Formula	Space group	Method	Ni–O nearest-neighbor distance [angstrom]	Ba–O nearest-neighbor distance [angstrom]
Ba4NiO6	R-3c	r2SCAN+U	1.97	2.60